First-principles data

| Formula | Symmetry | Case | Method | Remark | Result |
|---|---|---|---|---|---|
| Nb2CrMn3 | R-3m | - | r²SCAN | - | Fermi-level density of states 0.84 per eV per atom |
| InScBa2S5 | Cmc21, #36 | holes | HSE06+SOC | - | thermoelectric power at 600 K and a carrier density of 1e+18 cm⁻³ 684 μV/K; thermoelectric power at 600 K and a carrier density of 1e+19 cm⁻³ 486 μV/K; thermoelectric power at 600 K and a carrier density of 1e+20 cm⁻³ 294 μV/K; thermoelectric power at 600 K and a carrier density of 1e+21 cm⁻³ 130 μV/K |
| WRh2O6 | P42/mnm, #136 | - | r²SCAN+SOC | The undoped crystal's own electrons and holes change the coefficient by 10 μV/K or more up to 10²⁰ per cm³ at 300 K, up to 10²¹ at 600 K and up to 10²¹ at 900 K, and the second set's often at heavier doping and lower temperature too. Those values, of which some even have their sign reversed, hang on the gap, and on giving electrons and holes the same relaxation time. r2SCAN usually makes a gap too narrow. HSE06 gives these bands a gap of 1.21 eV | undoped thermopower at room temperature with ∇T along a -54 μV/K; undoped thermopower at 600 K with ∇T along a -61 μV/K; undoped thermopower at 900 K with ∇T along a -100 μV/K; c-axis Seebeck coefficient αc (undoped, T = 300 K) 36 μV/K; c-axis Seebeck coefficient αc (undoped, T = 900 K) -6 μV/K |
| RuHfSr3O7 | I4mm, #107 | - | HSE06 | - | calculated band gap 0.00 eV |
| BiMnSe2 | R-3m | - | r²SCAN+rVV10 | - | calculated band gap including spin-orbit coupling 0.00 eV |
| Sn16PbCd7Be8P32 | P-4, #81 | - | HSE06 | - | calculated band gap 0.40 eV |
| Al9Pd2Mg | I41/amd, #141 | - | r²SCAN | - | bare plasma frequency ωpl 3.81 eV; Fermi-surface rms average of vF 6.08 ×10⁵ m/s; bulk resistivity × electron mean free path 22.2 ×10⁻¹⁶ Ω m²; lowest plasma frequency ωp 3.53 eV; Drude plasma energy (maximum over directions) 3.95 eV; ρλ product along the best axis 21.3 ×10⁻¹⁶ Ω m² |
| In6IrMg12 | R-3, #148 | - | r²SCAN | - | unscreened intraband plasma energy 3.97 eV; minimum Drude plasma frequency over polarization directions 3.85 eV; energy of the lowest plasmon mode 11.90 eV; −ε1/ε2 at 633 nm 1.0; fraction of incident sunlight absorbed by an opaque specimen 21 %; daylight transmittance of a 10 nm film 17 % |